Computed values

Crystal  Symmetry  Theory  r2SCAN superconducting gap anisotropy on the Fermi surface [%]  r2SCAN superconducting coherence length in the clean limit [nm]  Clean-limit London penetration depth (r2SCAN) [nm]  λ⟨ω²⟩ (r2SCAN) [meV²]  Logarithmic average phonon frequency ω$_{log}$ in r2SCAN [meV]
tetragonal TcMo$_{7}$  #123  DFT (r2SCAN)  39  35  40  425  21.3